DFT results

1. Co7Pt6 (space group R-3m): r2SCAN+DMFT at 600 K with a fixed double counting magnetic ions' share of the states at the poorer edge of the gap by DMFT, taken as 0 if there is no gap or a wide band sets it 0.00 %
2. CrFeNi$_2$ (space group I4/mmm, no. 139): r²SCAN theoretical band gap 0.0 eV
3. BaAuZnSn2 (space group I-4m2): r²SCAN reflectance (450 nm) 57 %, reflectance (550 nm) 58 %, reflectance (633 nm) 52 %, reflectance (650 nm) 51 %
4. Ca$_3$Ti$_2$O$_7$ (110)/TaON (100) heterojunction: r2SCAN+rVV10 with HSE06 band edges valence offset (film less substrate) -0.996 eV, conduction offset (film less substrate) -0.0412 eV
5. HfZr$_3$O$_8$ (space group P1, no. 1), for T = 600 K: r²SCAN lattice thermal conductivity (a) 4.1 W/(m K), lattice thermal conductivity (b) 4.6 W/(m K), lattice thermal conductivity (c) 4.1 W/(m K)
6. NaSrLaF6 (space group P3): r2SCAN shifted to the HSE06 gap refractive index at 589 nm (across c) 1.50, refractive index at 589 nm (along c) 1.51
7. BiIn$_2$SbTe$_4$ (space group P2/m, no. 10): r2SCAN+rVV10 bulk modulus 39 GPa
8. PdC$_{10}$N$_2$H$_8$I$_2$Cl$_2$ (space group P-1, no. 2): r2SCAN+rVV10 shifted to the HSE06 gap refractive index at 589 nm (nearly perpendicular to the bc plane) 1.76, refractive index at 589 nm (at 5° from b) 1.98, refractive index at 589 nm (at 11° from c) 2.17
9. Ba$_2$ZnHfS$_5$ (space group Cmc2$_1$, no. 36), for T = 300 K: r2SCAN+rVV10 median free path (heat carriers) 26 nm, median speed (heat carriers) 2.0 km/s, median lifetime (heat carriers) 12 ps
10. C$_6$H$_{14}$Cl$_4$N$_2$Pd (space group P-1, no. 2): r2SCAN+rVV10 mean Bader basin volume (N) 8.6 Å³, mean Bader basin volume (H) 5.0 Å³, mean Bader basin volume (Pd) 18.7 Å³, mean Bader basin volume (C) 8.0 Å³, mean Bader basin volume (Cl) 29.9 Å³
11. TlAgTeBr6 (space group P312): r2SCAN+rVV10 formation energy -0.5 eV/atom
12. sapphire (Al$_2$O$_3$), complex of a La atom occupying an Al lattice site and a C atom occupying an Al lattice site (La$_{\mathrm{Al}}$–C$_{\mathrm{Al}}$): PBE0 transition level above valence band (+2/+1) 1.49 eV, transition level above valence band (+1/0) 4.90 eV, transition level above valence band (0/-1) 5.51 eV, transition level above valence band (-1/-2) 6.20 eV
13. Li6CuB4O10 (space group P-1): r²SCAN formation energy -2.3 eV/atom
14. barentsite (Na$_7$Al(CO$_3$)$_2$(HCO$_3$)$_2$F$_4$): r²SCAN shear modulus 27.6 GPa, Young's modulus 70.8 GPa, Poisson ratio 0.28, density 2.60 g/cm³, hydrostatic bulk modulus 50.1 GPa, universal anisotropy index 2.2; vs measured: density 2.56 g/cm³ (barentsite, measured specific gravity)
15. EuMg$_2$Bi$_2$ (space group P-3m1, no. 164): r2SCAN+rVV10 shifted to the HSE06 gap theoretical onset above band gap 0.06 eV, onset of direct absorption at 10 per μm 1.78 eV, direct absorption at 589 nm 8.9 per μm, efficiency of an ideal solar cell 0.5 μm thick by direct absorption 29.4 %
16. AgAlSbS$_4$ (space group Imma, no. 74): r²SCAN (remark: has imaginary modes) most imaginary phonon frequency -182 cm-1, highest phonon frequency 382 cm-1